DFT results

Cd (0001) [P6_3/mmc]/BaCu2O2 (100) [I4_1/amd] junction by r2SCAN+rVV10 (remark: this method failed a lab check: work of separation) => interface separation energy 0.915 J m⁻²
CoZrB4 (Pbam) by r²SCAN (remark: metallic, and in good metals electrons carry most of the heat) => bulk-to-shear modulus ratio 1.39, speed of sound (longitudinal) 9.15 km/s, transverse wave speed cT 5.54 km/s, average speed of sound 6.12 km/s, Debye temperature TD 886 K, κph,min 2.7 W/(m·K)
SrMg (110) [Pm-3m]/La2Hf2O7 (110) [Fd-3m] junction by r2SCAN+rVV10 => minimum interfacial distance 1.99 Å, dipole-induced potential shift at the interface 0.804 eV
Pd5La3Si (Imma) by r2SCAN+rVV10 => volumetric mass density 8.70 g/cc, signed distance to the hull of all other phases (positive above) -3 meV/atom, cohesive energy (E_coh) 5.32 eV atom⁻¹, D(EF) 0.47 per eV per atom
Si3N4 (10-10) [P6_3/m]/Ba2ZrO4 (001) [I4/mmm] heterostructure by r2SCAN+rVV10 with HSE06 band edges => barrier height for holes going from Si3N4 to Ba2ZrO4 0.0656 eV, barrier height for electrons going from Ba2ZrO4 to Si3N4 1.25 eV
MnGe2Se4 (Ama2) by r²SCAN => largest site-resolved magnetic moment 4.27 μB, magnetisation μ0M 0.00 T, min(E_non-FM) − EFM -27 meV per magnetic atom
CoIrNb (P6_3/mmc) by GGA-PBEsol => DOS within ~0.2 eV of EF 0.762 states/eV per atom, GH 126.4 GPa, Young's modulus (Voigt–Reuss–Hill average) 331.0 GPa, stiffness matrix element C11 480.3 GPa, stiffness matrix element C12 241.5 GPa, stiffness matrix element C13 156.3 GPa
LaRu2Sb2 (P4/nmm) by r²SCAN => Fermi-level density of states g(EF) in the presence of SOC 0.60 per eV per atom
AgKCO3 (Pcca) by r²SCAN => second-order elastic constant C11 61.3 GPa, second-order elastic constant C12 33.1 GPa, second-order elastic constant C13 14.1 GPa, second-order elastic constant C22 126 GPa, second-order elastic constant C23 20.3 GPa, second-order elastic constant C33 60.0 GPa
KI (100) [Fm-3m]/ZrO2 (100) [Pca2_1] heterostructure by r2SCAN+rVV10 with HSE06 band edges => barrier height for holes going from KI to ZrO2 1.58 eV, barrier height for electrons going from ZrO2 to KI 0.79 eV
Ba2PbMnO6 (P-3m1), spins up-up-down by GGA-PBEsol => calculated energy band gap 1.0 eV
InGd (P4/mmm) by r²SCAN => ⟨ε2^inter⟩ (800–2500 nm) 26
Sr2PO3N (Pnma), O-site C (C_O), 8d: 0.23, 0.53, 0.33 by r2SCAN with HSE06 band edges => E_ZPL (hole capture, initial charge -2) 3.13 eV, Franck–Condon shift for hole capture at charge -2 0.94 eV, ⟨ħω⟩ (h⁺ capture, initial q = -2) 67 meV, lower limit of the Huang-Rhys parameter for hole capture at q = -2 14.0, classical activation energy for non-radiative capture of a hole by the defect with charge -2 1.29 eV, Eem (radiative h⁺ capture, initial charge -2) 2.20 eV
Ta2ZrHfGe2 (I4mm), uniaxially strained by +0.5% along [110] by GGA-PBEsol => lowest optical-branch frequency at the BZ center (negative for an imaginary mode) 98.36 cm^-1
SnPdZr (F-43m) by HSE => calculated smallest direct band-gap energy Eg,dir 1.46 eV
PdCoSc2C (P4/mmm) by r²SCAN => average cobalt spin moment with its induced spin polarisation included 0.80 μB
Co2AlGe (Pmma) by r²SCAN => shear modulus μ 78 GPa, E-modulus 206 GPa
Zr2TaVGe2 (Immm) by GGA-PBEsol => volume 17 Å3/atom
Bi3Mg3La (P6_3/m) by r2SCAN+rVV10 => centre of gravity of the occupied Bi 6p states with respect to the top of the valence band -1.97 eV
LiThBiS (P4/nmm) by r²SCAN => energy above the hull (EAH) 36 meV/atom, cohesive energy (E_coh) 4.51 eV atom⁻¹, volumetric mass density 7.98 g/cc, ΔHf (incl. SOC) -1.306 eV atom⁻¹
Pnnm CaCl2(110) on I-42d SiO2(100) by r2SCAN+rVV10 => minimum interfacial distance 2.06 Å
TlPt5 (Cmmm) by HSE => formation energy per atom -0.1 eV atom⁻¹
B35 FeGe, (10-10)-plane biaxial strain: -1.5% by r²SCAN => net spin moment 1.1 μ_B/atom [experiment: unstrained FeGe (B20, P213): saturation moment per atom 0.5 μB (bulk, field-saturated helimagnet)]
SnRh3B (I4/mcm) by r²SCAN => ⟨V_Bader⟩(Rh) 15.8 Å^3, ⟨V_Bader⟩(Sn) 15.8 Å^3, ⟨V_Bader⟩(B) 6.3 Å^3